When BiPdSe (P2₁3) is calculated with r²SCAN+rVV10, the volume of the unit cell is 270.7 Å³ and the number of formula units Z is 4.
We ran DFT (r2SCAN) on MgBe10C4N2 (R-3m) and found that its volume of the unit cell (hexagonal axes) is 356.5 Å³ and its number of formula units Z is 3.
We ran DFT (r2SCAN) on LiThRuSn (F4̄3m) and found that its volume of the unit cell is 316.3 Å³ and its number of formula units Z is 4.
When tetragonal BaTiO₃ is calculated with hybrid DFT (HSE06), the volume of the unit cell is 64.50 Å³, the number of atoms in the cell is 5 and the volume per atom is 12.90 Å³.
When rock-salt TiC (Fm-3m) is calculated with DFT (PBEsol), the volume of the unit cell (Z = 4) is 79.37 Å³.
We ran DFT (PBEsol) on In₄Ga₂N₃As₃ (P4̄m2) and found that its volume of the unit cell is 234.1 Å³, its number of formula units Z is 1 and its volume per atom is 19.51 Å³.
We ran HISS+SOC on SrPdAg₄ (P6̄m2) and found that its volume of the unit cell is 128.5 Å³, its number of atoms in the cell is 6 and its volume per atom is 21.42 Å³.
When RhAg₇ (Fm3̄m) is calculated with hybrid DFT (HSE06), the volume of the unit cell (Z = 4) is 545.4 Å³.